Calculated properties

AlZnAsS (R3m, #160); r2SCAN; energy above hull 3 meV/atom; cohesive energy 3.52 eV/atom; density 3.89 g/cm³
non-crystalline Si0.6Na0.26Ti0.14O1.61; r2SCAN with HSE06's shift (remark: a learned potential made the glass); computed Tauc gap 4.391 eV; refractive index at 633 nm 1.587
TiZnSn intermetallic (Cmmm, #65); r2SCAN; permittivity at 633 nm (ε1) 5.5; permittivity at 633 nm (ε2) 22
α-aluminum(III) oxide (R-3c, #167), interstitial Mg, in the growth environment that most promotes this defect; r2SCAN with HSE06 band edges (remark: further charges may be stable); formation energy with Fermi level in mid gap 2.94 eV
lithium magnesium beryllium hydride (LiMgBeH5) (C2/c, #15); r2SCAN shifted to the HSE06 gap; onset of direct absorption at 1 per μm 5.90 eV; computed onset above band gap 0.98 eV; onset of direct absorption at 10 per μm 6.55 eV; direct absorption at 589 nm 0.00 per μm; efficiency of an ideal solar cell 0.5 μm thick by direct absorption 0.0 %
rocksalt thorium(IV) carbide (Fm-3m, #225); r2SCAN; plasma energy 3.4 eV; root mean square Fermi speed 0.47 ×10⁶ m/s; coupling weighted logarithmic mean phonon energy 21 meV; coupling weighted root mean square phonon energy 28 meV; lambda times mean square phonon energy 560 meV²; phonon energy below which half of lambda lies 28 meV
ScNiPt2 intermetallic (I4/mmm, #139); r2SCAN; mean Bader basin volume (Sc) 9.2 Å³; mean Bader basin volume (Ni) 12.1 Å³; mean Bader basin volume (Pt) 19.4 Å³
cubic Rb2PbCl6(110) on cubic InAs(110); r2SCAN+rVV10; work of separation 0.82 J/m²; shortest distance across 2.23 Å; interface dipole 0.86 eV